DFT results

BaGeOF4 [Pbcm, #57], vacant barium site (VBa) by r2SCAN with HSE06 band edges → number of unpaired electrons per defect of charge -1 1, number of unpaired electrons per defect of charge -2 0.00
Li4CoCr3O8 [P2/m] by r2SCAN+U → shortest Co–O bond length 1.94 Å, shortest Cr–O bond length 1.98 Å, shortest Li–O bond length 2.08 Å
Ca2Nb2O7 [C2/m], at 300 K by r²SCAN → phonon frequency below which 50% of the heat is carried 55 cm-1, phonon frequency below which 90% of the heat is carried 227 cm-1
CuMg2GaS4 [I-42m] by r²SCAN → constant-volume specific heat (Cv, 298 K) 0.569 J/g·K
Sc2FeIn [P4/mmm] by PET-OMat-S (machine-learned potential) → average volume per atom 18.8 Å3/atom
Ti4Nb3Al [P4/mmm] by r²SCAN → average volume per atom 17.2 Å3/atom
a-Ge–S (39 at.% Ge and 61 at.% S) by r2SCAN with HSE06's shift (remark: a learned potential made the glass) → n at 1550 nm 2.337
RbLi2Ga2(BO3)3 [P2/c, #13] by r²SCAN → Rb 4p orbital occupancy per atom 6.0, mean energy of the filled rubidium 4p states measured from the valence band edge -8.70 eV, Ga 4s orbital occupancy per atom 0.5, mean energy of the filled gallium 4s states measured from the valence band edge -6.59 eV, Ga 4p orbital occupancy per atom 0.8, mean energy of the filled gallium 4p states measured from the valence band edge -4.28 eV
Ni6PdAl [P4/mmm, #123] by r²SCAN → Al NQCC (absolute value) 1.19 MHz, highest NQR transition frequency for Al 0.356 MHz
Zr2Nb3Ga4 [P21/c, #14] by r²SCAN → Ga 4p orbital occupancy per atom 2.3, occupied Ga 4p band center relative to the Fermi level -2.29 eV
ScPd12Sn3 [P4/mmm, #123], 119Sn Mössbauer spectroscopy by r²SCAN → average isomer shift relative to CaSnO3 or SnO2 1.72 mm/s
In2Al5N4 [P3m1, #156] by r²SCAN → average volume per atom 14.0 Å3/atom
KrF3 [P21/c, #14] by vdW-DF3-opt1 → calculated min. direct gap 2.597 eV
Hf3V8W [P3m1] by r²SCAN → Hf 5d orbital occupancy per atom 3.2, occupied Hf 5d band center relative to the Fermi level -1.31 eV, V 3d orbital occupancy per atom 4.0, occupied V 3d band center relative to the Fermi level -1.13 eV, W 5d orbital occupancy per atom 5.0, occupied W 5d band center relative to the Fermi level -1.63 eV
Ni6PdPt2 [P42/mnm] by r2SCAN + SOC → magneto-crystalline anisotropy energy density K_MCA -1.58 MJ/m³, anisotropy energy E_ani -0.18 meV per magnetic atom, spin magnetization 0.62 T
Ba2NbSnO6 [Fm-3m, #225] by HSE06 → mean density of states in a window of roughly ±0.2 eV centred on EF 0.160 states/eV per atom, Hill-averaged shear modulus GH 70.02 GPa, Hill Young's modulus EH 180.3 GPa, elastic constant C11 250.3 GPa, elastic constant C12 87.34 GPa, elastic constant C44 63.26 GPa
V3NiPt4 [Pmmm, #47] by r²SCAN → magnetization M 0.00 μ_B/atom
ordered Cs1.5K0.5NaYOF5 [C2/c, #15], element: O by the Bethe-Salpeter equation for an X-ray absorption spectrum (on r2SCAN's bands) → BSE absorption cross-section at the first O K-edge peak 5.78 Mb
BaRhTaO6 [P312, #149] by r²SCAN → single-crystal elastic constant C11 185 GPa, single-crystal elastic constant C12 100 GPa, single-crystal elastic constant C13 60.1 GPa, single-crystal elastic constant C33 103 GPa, single-crystal elastic constant C44 31.9 GPa, single-crystal elastic constant C15 16.8 GPa
NiIrO4 [P2/c, #13] by r2SCAN+U → effective mass of electrons at an angle of 3° to [10−1] 0.78 m₀, effective mass of electrons at an angle of 4° to [101] 3.8 m₀
ordered NbW1.5Mo1.5 [Immm, #71] by r²SCAN → shear modulus 117 GPa, modulus of elasticity in tension 306 GPa, transverse contraction ratio 0.31, mass per unit volume 13.1 g/cm³, B 263 GPa, Ranganathan–Ostoja-Starzewski anisotropy index 0.22
Zr2PbB [R-3m] by r²SCAN → heat of formation -0.60 eV per atom
AlAmTaO5 [C2/c, #15] by r²SCAN → m*_DOS (electrons) 1.6 m₀, effective density of states in the conduction band at 300 K 5e+19 cm⁻³, separation between the lowest conduction band and the next one of the same spin 0.12 eV, hole DOS mass mdh 33 m₀, effective density of states in the valence band at 300 K 4.7e+21 cm⁻³, energy separation to the next valence band of the same spin 0.06 eV
RbLuO2 [R-3m, #166], vacant oxygen site (VO) by r2SCAN with HSE06 band edges (remark: further charges may be stable) → PL FWHM (300 K, electron capture, initial charge +2) 0.53 eV
Na2ScInCl6 [R3, #146], +0.75% uniaxial strain along [1-100] by HSEsol → calculated min. direct gap 3.656 eV
PdIr2O6 [P321] by r²SCAN → E_hull 65 meV/atom, atomisation energy per atom 4.66 eV per atom, mass per unit volume 10.34 g/cm³, formation energy E_f calculated with spin–orbit coupling (SOC) -0.753 eV per atom
Zr6ON5 [C2/m, #12] by r²SCAN → shortest Zr–N bond length 2.21 Å, shortest Zr–O bond length 2.37 Å
Pa2IrS6 [P21/c] by r²SCAN → calculated insulating-spin bandgap 1.11 eV
ZrTe3 (zirconium tritelluride) [P21/m, #11], at 300 K by r2SCAN+rVV10 (remark: metallic, and in good metals electrons carry most of the heat; the lattice part leaves out scattering by electrons, so may be too high) → PBEsol+SOC carrier thermal conductivity LσT at 300 K 18 W/(m K), phonon thermal conductivity along the a axis 4.5 W/(m K), lattice contribution to the b-axis thermal conductivity 6.6 W/(m K), κL along c 0.91 W/(m K)
Rb2Hg3S4 [Ibam, #72], rubidium-site barium (BaRb), in the growth that favours it most by r2SCAN+rVV10 with HSE06 band edges → defect formation energy at the valence band maximum (q = +1) -0.94 eV, defect formation energy at the valence band maximum (q = -1) 3.63 eV
AgAlS2 [P3m1], +2.25% shear strain between [0001] and [11-20] by r²SCAN → strain energy 0.631 meV/atom, shear component of the stress tensor 0.508 GPa
Ag2Cr3NbS8 [C2, #5] by r²SCAN → Pugh's ductility index (B/G) 3.66, speed of longitudinal sound waves 5.09 km s⁻¹, speed of sound (transverse waves) 2.28 km s⁻¹, average acoustic velocity 2.57 km s⁻¹, Debye temp. 286 K, minimal lattice thermal conductivity (k_min) 0.75 W/(m K)